DFT results

With HSE06, we obtain for Sr3LaP3(110) surface (P213, cubic) (terminated by P over Sr2P, from the bulk band edges) a surface ionization energy of 3.83 eV. Calculations on Ba16TiSn7O32(20-1) surface (C2/m, monoclinic) with r²SCAN yield a surface ionization energy of 3.77 eV. With r²SCAN, we obtain for Ca4Bi6O13(120) surface (Amm2, orthorhombic) (terminated by 3 O over Ca, from the bulk band edges) a surface ionization energy of 5.45 eV. Calculations on a 2D sheet of SiAsS (P-1, triclinic) (1 monolayer) with LDA yield a surface ionization energy of 5.75 eV. Calculations on a 2D sheet of ordered BiOCl0.5Br0.5 (under an in-plane biaxial strain of -1%) with LDA yield an ionization potential of 7.57 eV. Calculations on KNaThF6(10-10) surface (P-3, trigonal) (terminated by a half layer of Na over F, from the bulk band edges) with HSE06 yield a surface ionization energy of 9.01 eV. With HSE06, we obtain for the (112) surface of In2AsP (P-4m2) (ending in In2AsP over In2AsP, from the bulk band edges) a surface ionization energy of 5.37 eV. With r²SCAN, we obtain for V2O5(001) surface (C2/m, monoclinic) a surface ionization energy of 9.56 eV.